[DFT-HSE06] PbGe₇ [P3m1]: density of states within about 0.2 eV of the Fermi level = 0.083 states/eV per atom
[DFT (LDA)] B₃AlSb₄ [Amm2]: volume = 20 Å³/atom
[r2SCAN shifted to the HSE06 gap] LiTlIrF₆ [C2/c]: refractive index at 589 nm (at 30° from a) = 1.75, refractive index at 589 nm (at 41° from b) = 1.86, refractive index at 589 nm (at 43° from c) = 2.08
[DFT-r2SCAN] Pd₂CuAu [R3m]: interband ε2 (3 eV) = 9.4, interband ε2 (5 eV) = 5.5
[r2SCAN+U+rVV10] CuNi₂(SeO₃)₂Cl₂ [C2/m]: calculated least direct gap = 1.65 eV
[DFT-HSE06] PtO2 [P63mc]: electronic permittivity = 6.71, refractive index = 2.59, birefringence = 1.110, reflectance below the gap = 0.196, electronic polarisability = 5.44 Å³ per formula unit
[DFT-r2SCAN] Ti₂FeAs [P2₁/m]: mean Bader charge (Ti) = 1.30 e, mean Bader charge (Fe) = -1.10 e, mean Bader charge (As) = -1.49 e
[Boltzmann equation in r2SCAN+rVV10, with H's mass set to 79.9] LaHI₂ [P6₃/mmc], temperature: 300, mass of: H, mass: 79.9: mean lattice thermal conductivity at 300 K by the Boltzmann equation in r2SCAN, with one element's mass changed = 3.16 W/(m K), lattice thermal conductivity in its best direction at 300 K by the Boltzmann equation in r2SCAN, with one element's mass changed = 4.31 W/(m K), lattice thermal conductivity in its worst direction at 300 K by the Boltzmann equation in r2SCAN, with one element's mass changed = 0.86 W/(m K), ratio of the best direction's lattice thermal conductivity to the worst's at 300 K by the Boltzmann equation in r2SCAN, with one element's mass changed = 4.99, mean lattice thermal conductivity with one isotope of each element at 300 K by the Boltzmann equation in r2SCAN, with one element's mass changed = 3.16 W/(m K), mean width of the phonons, as a share of their frequency, at 300 K by the Boltzmann equation in r2SCAN, with one element's mass changed = 1.25 %